DFT results

Hf₂Pd₄Sb₄Zr in I-42m, no. 121 / DFT (r2SCAN) / E above hull: 0.0 meV/atom / cohesive energy of the solid: 4.87 eV per atom / ρ: 9.04 g/cm³ / formation energy with SOC: -0.776 eV per atom